YCoGa (#12)
functional: r2SCAN
4p-projected electron count per Ga site in the occupied bands: 2.4
centre of gravity of the occupied Ga 4p states with respect to the Fermi energy: -2.53 eV

Sc2MnGa8 (P4/mmm)
functional: r2SCAN
3d-projected electron count per Sc site in the occupied bands: 2.1
centre of gravity of the occupied Sc 3d states with respect to the Fermi energy: -2.37 eV
3d-projected electron count per Mn site in the occupied bands: 5.8
centre of gravity of the occupied Mn 3d states with respect to the Fermi energy: -2.73 eV
4s-projected electron count per Ga site in the occupied bands: 1.1
centre of gravity of the occupied Ga 4s states with respect to the Fermi energy: -6.61 eV

La2Rh3PdSi4 (#115)
functional: r2SCAN
4d-projected electron count per Pd site in the occupied bands: 9.2
centre of gravity of the occupied Pd 4d states with respect to the Fermi energy: -4.02 eV
3p-projected electron count per Si site in the occupied bands: 2.7
centre of gravity of the occupied Si 3p states with respect to the Fermi energy: -3.41 eV

Cs2MoBr2Cl4 (#139)
functional: r²SCAN+U+rVV10
5p-projected electron count per Cs site in the occupied bands: 6.0
VBM-referenced center of mass of the occupied Cs 5p partial DOS: -6.40 eV
4d-projected electron count per Mo site in the occupied bands: 4.4
4p-projected electron count per Br site in the occupied bands: 5.5
VBM-referenced center of mass of the occupied Br 4p partial DOS: -1.13 eV
3p-projected electron count per Cl site in the occupied bands: 5.5

Sc2FePd (P4/mmm)
functional: r2SCAN
3d-projected electron count per Sc site in the occupied bands: 1.9
centre of gravity of the occupied Sc 3d states with respect to the Fermi energy: -1.84 eV
3d-projected electron count per Fe site in the occupied bands: 6.8
centre of gravity of the occupied Fe 3d states with respect to the Fermi energy: -1.95 eV
4d-projected electron count per Pd site in the occupied bands: 9.3
centre of gravity of the occupied Pd 4d states with respect to the Fermi energy: -3.64 eV

MgTa2O6 (magnesium tantalate) (#150)
functional: r2SCAN
5d-projected electron count per Ta site in the occupied bands: 2.3
VBM-referenced center of mass of the occupied Ta 5d partial DOS: -3.60 eV
2p-projected electron count per O site in the occupied bands: 5.0
VBM-referenced center of mass of the occupied O 2p partial DOS: -2.24 eV

Rh2IrPt9 (#123)
functional: r2SCAN
4d-projected electron count per Rh site in the occupied bands: 8.2
centre of gravity of the occupied Rh 4d states with respect to the Fermi energy: -2.61 eV
5d-projected electron count per Ir site in the occupied bands: 7.9
centre of gravity of the occupied Ir 5d states with respect to the Fermi energy: -3.19 eV
5d-projected electron count per Pt site in the occupied bands: 8.9
centre of gravity of the occupied Pt 5d states with respect to the Fermi energy: -3.70 eV

Y2Ta3Si4 (#14)
functional: r2SCAN
4d-projected electron count per Y site in the occupied bands: 2.4
centre of gravity of the occupied Y 4d states with respect to the Fermi energy: -2.46 eV
5d-projected electron count per Ta site in the occupied bands: 4.2
centre of gravity of the occupied Ta 5d states with respect to the Fermi energy: -2.30 eV
3p-projected electron count per Si site in the occupied bands: 2.9
centre of gravity of the occupied Si 3p states with respect to the Fermi energy: -3.27 eV

LiAg3F4 (#31)
functional: r2SCAN
4d-projected electron count per Ag site in the occupied bands: 9.9
VBM-referenced center of mass of the occupied Ag 4d partial DOS: -1.38 eV
2p-projected electron count per F site in the occupied bands: 5.7
VBM-referenced center of mass of the occupied F 2p partial DOS: -3.64 eV

C3H3N3S3 (#2)
functional: r²SCAN+rVV10
3p-projected electron count per S site in the occupied bands: 4.3
VBM-referenced center of mass of the occupied S 3p partial DOS: -1.88 eV

Sr2Co(OH)6 (#14)
functional: r²SCAN+U
3d-projected electron count per Co site in the occupied bands: 7.2
VBM-referenced center of mass of the occupied Co 3d partial DOS: -2.21 eV
2p-projected electron count per O site in the occupied bands: 5.2
VBM-referenced center of mass of the occupied O 2p partial DOS: -3.23 eV
1s-projected electron count per H site in the occupied bands: 0.3
VBM-referenced center of mass of the occupied H 1s partial DOS: -6.06 eV

Na7Ta(SO4)6 (#148)
functional: r2SCAN
5d-projected electron count per Ta site in the occupied bands: 2.4
VBM-referenced center of mass of the occupied Ta 5d partial DOS: -4.98 eV
3p-projected electron count per S site in the occupied bands: 1.2
VBM-referenced center of mass of the occupied S 3p partial DOS: -5.78 eV
2p-projected electron count per O site in the occupied bands: 4.9
VBM-referenced center of mass of the occupied O 2p partial DOS: -2.62 eV

La12ZnAl3 (#123)
functional: r2SCAN
5d-projected electron count per La site in the occupied bands: 2.4
centre of gravity of the occupied La 5d states with respect to the Fermi energy: -1.05 eV
4f-projected electron count per La site in the occupied bands: 0.1
centre of gravity of the occupied La 4f states with respect to the Fermi energy: -0.77 eV
3d-projected electron count per Zn site in the occupied bands: 10
centre of gravity of the occupied Zn 3d states with respect to the Fermi energy: -6.75 eV

AuGe2SiP4 (#42)
functional: r2SCAN
3p-projected electron count per P site in the occupied bands: 3.7
centre of gravity of the occupied P 3p states with respect to the Fermi energy: -4.95 eV

AuBi (#225)
functional: r²SCAN+rVV10
5d-projected electron count per Au site in the occupied bands: 9.6
centre of gravity of the occupied Au 5d states with respect to the Fermi energy: -4.71 eV
6s-projected electron count per Bi site in the occupied bands: 1.9
centre of gravity of the occupied Bi 6s states with respect to the Fermi energy: -11.06 eV
6p-projected electron count per Bi site in the occupied bands: 3.3
centre of gravity of the occupied Bi 6p states with respect to the Fermi energy: -3.32 eV

CaZr(SO4)3 (#161)
functional: r2SCAN
4d-projected electron count per Zr site in the occupied bands: 1.7
VBM-referenced center of mass of the occupied Zr 4d partial DOS: -4.46 eV
3p-projected electron count per S site in the occupied bands: 1.2
VBM-referenced center of mass of the occupied S 3p partial DOS: -6.06 eV
2p-projected electron count per O site in the occupied bands: 4.9
VBM-referenced center of mass of the occupied O 2p partial DOS: -2.81 eV

BaMgCdBr6 (#163)
functional: r²SCAN+rVV10
5p-projected electron count per Ba site in the occupied bands: 6.0
VBM-referenced center of mass of the occupied Ba 5p partial DOS: -11.26 eV
4d-projected electron count per Cd site in the occupied bands: 10
VBM-referenced center of mass of the occupied Cd 4d partial DOS: -6.85 eV
4p-projected electron count per Br site in the occupied bands: 5.7
VBM-referenced center of mass of the occupied Br 4p partial DOS: -1.18 eV

MnRhCuGa (#216)
functional: r2SCAN
3d-projected electron count per Mn site in the occupied bands: 5.5
centre of gravity of the occupied Mn 3d states with respect to the Fermi energy: -3.09 eV
4d-projected electron count per Rh site in the occupied bands: 8.5
centre of gravity of the occupied Rh 4d states with respect to the Fermi energy: -2.84 eV
3d-projected electron count per Cu site in the occupied bands: 9.7
centre of gravity of the occupied Cu 3d states with respect to the Fermi energy: -3.43 eV

ScMnCoGe2 (#119)
functional: r2SCAN
3d-projected electron count per Sc site in the occupied bands: 1.9
centre of gravity of the occupied Sc 3d states with respect to the Fermi energy: -2.02 eV
3d-projected electron count per Mn site in the occupied bands: 5.8
centre of gravity of the occupied Mn 3d states with respect to the Fermi energy: -2.75 eV
3d-projected electron count per Co site in the occupied bands: 7.9
centre of gravity of the occupied Co 3d states with respect to the Fermi energy: -1.93 eV

Ho3Co2Ge4 (C2/m)
functional: r2SCAN
5d-projected electron count per Ho site in the occupied bands: 2.2
centre of gravity of the occupied Ho 5d states with respect to the Fermi energy: -2.73 eV
3d-projected electron count per Co site in the occupied bands: 7.9
centre of gravity of the occupied Co 3d states with respect to the Fermi energy: -2.09 eV
4s-projected electron count per Ge site in the occupied bands: 1.4
centre of gravity of the occupied Ge 4s states with respect to the Fermi energy: -9.02 eV

LaCeH2Se2 (#187)
functional: r2SCAN
5d-projected electron count per La site in the occupied bands: 1.9
4f-projected electron count per La site in the occupied bands: 0.2
VBM-referenced center of mass of the occupied La 4f partial DOS: -2.51 eV
5d-projected electron count per Ce site in the occupied bands: 1.9
4f-projected electron count per Ce site in the occupied bands: 1.2
VBM-referenced center of mass of the occupied Ce 4f partial DOS: -0.30 eV

Cs2HgMoCl6 (#166)
functional: r²SCAN+U+rVV10
5p-projected electron count per Cs site in the occupied bands: 6.0
VBM-referenced center of mass of the occupied Cs 5p partial DOS: -8.57 eV
5d-projected electron count per Hg site in the occupied bands: 10
VBM-referenced center of mass of the occupied Hg 5d partial DOS: -6.64 eV
4d-projected electron count per Mo site in the occupied bands: 4.5
VBM-referenced center of mass of the occupied Mo 4d partial DOS: -4.10 eV

LaCrSb3 (Pbcm)
functional: r²SCAN+rVV10
5d-projected electron count per La site in the occupied bands: 2.2
centre of gravity of the occupied La 5d states with respect to the Fermi energy: -2.79 eV
4f-projected electron count per La site in the occupied bands: 0.2
centre of gravity of the occupied La 4f states with respect to the Fermi energy: -1.68 eV
3d-projected electron count per Cr site in the occupied bands: 5.0
centre of gravity of the occupied Cr 3d states with respect to the Fermi energy: -2.14 eV

La5As4Br (#87)
functional: r²SCAN+rVV10
5d-projected electron count per La site in the occupied bands: 2.0
centre of gravity of the occupied La 5d states with respect to the Fermi energy: -2.88 eV
4f-projected electron count per La site in the occupied bands: 0.2
centre of gravity of the occupied La 4f states with respect to the Fermi energy: -2.11 eV
4s-projected electron count per As site in the occupied bands: 1.5
centre of gravity of the occupied As 4s states with respect to the Fermi energy: -10.50 eV

Nb4Pt5Ge5 (#82)
functional: r2SCAN
4d-projected electron count per Nb site in the occupied bands: 4.1
VBM-referenced center of mass of the occupied Nb 4d partial DOS: -2.54 eV
5d-projected electron count per Pt site in the occupied bands: 8.7
VBM-referenced center of mass of the occupied Pt 5d partial DOS: -4.16 eV
4s-projected electron count per Ge site in the occupied bands: 1.5
VBM-referenced center of mass of the occupied Ge 4s partial DOS: -8.45 eV

TiNb2Pd (#216)
functional: r2SCAN
3d-projected electron count per Ti site in the occupied bands: 2.7
centre of gravity of the occupied Ti 3d states with respect to the Fermi energy: -1.63 eV
4d-projected electron count per Nb site in the occupied bands: 4.4
centre of gravity of the occupied Nb 4d states with respect to the Fermi energy: -1.86 eV
4d-projected electron count per Pd site in the occupied bands: 9.1
centre of gravity of the occupied Pd 4d states with respect to the Fermi energy: -4.15 eV

Fe2RuGa (#216)
functional: r2SCAN
3d-projected electron count per Fe site in the occupied bands: 6.7
centre of gravity of the occupied Fe 3d states with respect to the Fermi energy: -2.69 eV
4d-projected electron count per Ru site in the occupied bands: 7.5
centre of gravity of the occupied Ru 4d states with respect to the Fermi energy: -2.52 eV
4s-projected electron count per Ga site in the occupied bands: 1.2
centre of gravity of the occupied Ga 4s states with respect to the Fermi energy: -7.57 eV

PdPt3Ge2 (#26)
functional: r2SCAN
4p-projected electron count per Ge site in the occupied bands: 2.8
centre of gravity of the occupied Ge 4p states with respect to the Fermi energy: -5.03 eV

Ag2TeO5 (Cc)
functional: r2SCAN
4d-projected electron count per Ag site in the occupied bands: 9.5
VBM-referenced center of mass of the occupied Ag 4d partial DOS: -2.82 eV
5s-projected electron count per Te site in the occupied bands: 0.7
VBM-referenced center of mass of the occupied Te 5s partial DOS: -10.32 eV
5p-projected electron count per Te site in the occupied bands: 1.3
VBM-referenced center of mass of the occupied Te 5p partial DOS: -6.18 eV

CrHf3Se8 (#166)
functional: r²SCAN+rVV10
3d-projected electron count per Cr site in the occupied bands: 4.8
centre of gravity of the occupied Cr 3d states with respect to the Fermi energy: -1.84 eV
5d-projected electron count per Hf site in the occupied bands: 2.7
4p-projected electron count per Se site in the occupied bands: 4.5
centre of gravity of the occupied Se 4p states with respect to the Fermi energy: -2.32 eV

CsCeAgSe3 (P21/m)
functional: r²SCAN+rVV10
5p-projected electron count per Cs site in the occupied bands: 6.0
VBM-referenced center of mass of the occupied Cs 5p partial DOS: -8.29 eV
4d-projected electron count per Ag site in the occupied bands: 9.8
VBM-referenced center of mass of the occupied Ag 4d partial DOS: -3.77 eV
5d-projected electron count per Ce site in the occupied bands: 2.2
4f-projected electron count per Ce site in the occupied bands: 1.0

Bi2CuTaO6 (P21/c)
functional: r2SCAN
6s-projected electron count per Bi site in the occupied bands: 1.7
VBM-referenced center of mass of the occupied Bi 6s partial DOS: -9.55 eV
6p-projected electron count per Bi site in the occupied bands: 1.3
VBM-referenced center of mass of the occupied Bi 6p partial DOS: -5.36 eV
3d-projected electron count per Cu site in the occupied bands: 9.7
VBM-referenced center of mass of the occupied Cu 3d partial DOS: -1.14 eV